{"compound": "tetragonal Pt2Au4Ge (platinum gold germanide)", "space_group": "I4/mmm, No. 139", "method": "r2SCAN meta-GGA", "magnetic moment [μB/formula unit]": 0.00}
{"compound": "hexagonal S2Se2VW", "space_group": "P-6m2, No. 187", "method": "r2SCAN meta-GGA", "magnetic moment per formula unit [μB]": 0.91}
{"compound": "tetragonal SrSi2 (strontium silicide)", "space_group": "P4_2/mmc, No. 131", "method": "r2SCAN meta-GGA", "net magnetisation [μB per formula unit]": 0.00}
{"compound": "tetragonal Co-Mn-Pd compound Co2MnPd", "space_group": "P4/nmm, No. 129", "method": "HSE06 hybrid DFT", "remark": "another spin order may be lower", "magnetic moment [μB per formula unit]": 7.57}
{"compound": "monoclinic KCo2Cr3S8 (potassium cobalt chromium sulfide)", "space_group": "C2/m, No. 12", "method": "r2SCAN meta-GGA", "net moment per formula unit [μB]": 0.00}
{"compound": "rhombohedral ScTiO3 (scandium titanium oxide)", "space_group": "R-3c, No. 167", "method": "r2SCAN meta-GGA", "remark": "another spin order may be lower", "net magnetic moment [μB per formula unit]": 1.00}
{"compound": "cubic Mn-Pt compound Mn3Pt", "space_group": "Pm-3m, No. 221", "method": "DFT (PBEsol)", "remark": "not the ground state", "magnetic moment [μB/formula unit]": 1.72}
{"compound": "monoclinic Mn-V-Co-In compound MnVCo6In4", "space_group": "C2/m, No. 12", "method": "optB86b-vdW", "remark": "another spin order may be lower", "magnetic moment [μB per formula unit]": 6.24}
{"compound": "L12 Ni3Fe", "space_group": "Pm-3m", "method": "DFT-LDA", "total spin moment per formula unit [μB]": 4.63}
{"compound": "triclinic Al4F30In4MgPb", "space_group": "P-1, No. 2", "method": "r2SCAN+rVV10", "net moment [μB/formula unit]": 0.00}
{"compound": "trigonal AlFeGaO6Rh", "space_group": "P3m1, No. 156", "method": "r2SCAN+U", "magnetic moment [μB/formula unit]": 0.00}
{"compound": "tetragonal BiClO", "space_group": "P4/nmm, No. 129", "method": "r2SCAN+rVV10", "net moment [μB/formula unit]": 0.00}
{"compound": "MnPSe3", "space_group": "R-3", "method": "HSE06 hybrid DFT", "remark": "in its own antiferromagnetic order", "magnetic moment [μB/formula unit]": 0.00}
{"compound": "monoclinic Zr-Pb-Bi compound Zr6PbBi", "space_group": "C2, No. 5", "method": "r2SCAN meta-GGA", "net magnetic moment [μB per formula unit]": 0.00}
{"compound": "orthorhombic C2Cl3Gd4", "space_group": "Pnma, No. 62", "method": "r2SCAN meta-GGA", "total spin moment per formula unit [μB]": 0.00}
{"compound": "trigonal Pt-Al compound Pt2Al3", "space_group": "P-3m1, No. 164", "method": "r2SCAN meta-GGA", "net magnetic moment [μB/formula unit]": 0.00}